CaAg<sub>2</sub>O<sub>4</sub> (space group #57) / r2SCAN meta-GGA / E_above_hull: 44 meV/atom / cohesive energy per atom: 3.81 eV per atom / ρ: 5.83 g/cm3
CuSc2B4O10 (space group P21/c) / r²SCAN+U / E_above_hull: 10 meV/atom / ρ: 4.16 g/cm3
Na<sub>2</sub>LiNpO<sub>4</sub> (space group #10) / r²SCAN+U / E_above_hull: 24 meV/atom / ρ: 5.86 g/cm3
Fr<sub>5</sub>PuO<sub>6</sub> (space group #12) / r²SCAN+rVV10 / E_above_hull: 0.0 meV/atom / ρ: 8.28 g/cm3 / formation energy with SOC: -2.102 eV per atom